DFT results

* As3Ga7InSb5 (Pm, No. 6): hybrid DFT (HSE06) calculated gap between filled and empty levels 0.149 eV
* magnesium boron nitride (P4/mmm, No. 123), Hg atom occupying a B lattice site, substituted fraction x = 1/8: DFT-LDA calculated gap between filled and empty levels 0.000 eV
* CsF6RbTe (P3, No. 143), neutral interstitial F, 27 atoms/cell: DD-RSH-CAM calculated gap between filled and empty levels 4.603 eV, net spin moment of the cell 1 μB, largest spin moment on one atom 0.282 μB
* spinel Cu2GeO4 (I41/amd, No. 141), Se atom occupying a Cu lattice site, substituted fraction x = 1/8: r²SCAN+rVV10 (remark: not the ground state) calculated gap between filled and empty levels 0.259 eV
* Ag2CaF8Ge (Cmmm, No. 65), neutral interstitial Ge, 24 atoms/cell: DD-RSH-CAM calculated gap between filled and empty levels 3.653 eV
* CrAuSe4 (P2/m), neutral Au-on-Se antisite (next to 2 Cr and 1 Se), 24-atom cell: hybrid DFT (HSE06) calculated gap between filled and empty levels 0.000 eV, net spin moment of the cell 1.002 μB, largest spin moment on one atom 3.351 μB
* Ge3Si2Sn (P21, No. 4), Nb atom occupying a Sn lattice site, substituted fraction x = 1/4: MS-PBEl calculated gap between filled and empty levels 0.000 eV
* Rb2Sb2Al2O7 (P-3m1), F substituting for O (5-fold site), 1 in 14: PBE0 calculated gap between filled and empty levels 2.247 eV, net spin moment of the cell 1 μB, largest spin moment on one atom 0.501 μB